First-principles data

monoclinic In1 Zn2 Zr4 [Cc] by DFT (r2SCAN) → cell volume per atom 21 A^3/atom
triclinic Fe4 Ni7 Rh1 [P1̄] by DFT (r2SCAN) → average atomic basin volume of iron from Bader analysis 10.6 Å^3, average atomic basin volume of nickel from Bader analysis 11.2 Å^3, average atomic basin volume of rhodium from Bader analysis 15.1 Å^3
rhombohedral Hf1 S2 [R3̄m], ultrathin sheet, 4-layer-thick film by PET-OMat-S+D3(BJ) (machine-learned potential) → energy of cleavage 0.4 J m⁻²
tetragonal ordered W₀.₇₅Mo₀.₂₅ [P4/mmm] by PBEsol with spin–orbit coupling → intrinsic resistivity at 300 K 6 micro-ohm cm
orthorhombic Mn1 Na1 O4 P1 [Cmcm] by hybrid DFT (HSE06) → calculated Eg^dir 5.50 eV
2H-MoTe₂ [P6₃/mmc], fluorine substituting for tellurium, Δμ at the growth limit of lowest defect ΔHf by r²SCAN+rVV10 with HSE06 band edges → formation energy in the +1 charge state with the Fermi level at the valence band maximum 1.15 eV, formation energy in the 0 charge state with the Fermi level at the valence band maximum 1.91 eV, formation energy in the -1 charge state with the Fermi level at the valence band maximum 3.19 eV
monoclinic Bi2 O2 S3 Sr2 [C2/m], hole transport by r²SCAN with spin–orbit coupling → maximum power factor divided by relaxation time at 300 K with a Seebeck coefficient magnitude of at least 100 μV/K 6.5 ×10¹⁰ W/(m K² s)
wurtzite ZnO [P63mc], Cu on Zn's site next to Sn on Zn's site by DFT (r2SCAN) → E(+1/+2) - E_VBM 0.72 eV
MgMnSnO4 [Imma], at 300 K by r²SCAN+U → single-grain lattice thermal conductivity κl (a axis, 100 nm grain) 7.2 W/(m K), b-axis lattice thermal conductivity of a single 100 nm grain 9.2 W/(m K), lattice contribution to the thermal conductivity along c within one grain of size 100 nm 6.8 W/(m K)
cubic Mg1 Te1(1 1 0) surface [F4̄3m] by r²SCAN+rVV10 → surface ionization energy 6.1 eV
orthorhombic Hf3 N1 Si1(1 3 0) surface [Cmcm], Si termination above Hf by DFT (r2SCAN) → outward relaxation of surface Si atoms relative to the slab center 0.13 angstrom
orthorhombic Al1 Ca1 H1 O5 Si1 [P2₁2₁2₁] by hybrid DFT (HSE06) → calculated Eg^dir 7.38 eV